Q: What does r2SCAN+SOC give for CrRuFeGa [F-43m]?
A: The N(E) within ~0.4 eV of EF is 0.991 states/eV per atom, the maximum local spin moment is 2.236 Bohr magnetons and the largest absolute orbital contribution to an atom's magnetic moment is 0.073 Bohr magnetons.

Task: estimate the PET-OMAD-S (machine-learned potential) result for LiVOsSn [F-43m].
Answer: formation enthalpy -0.2 eV/atom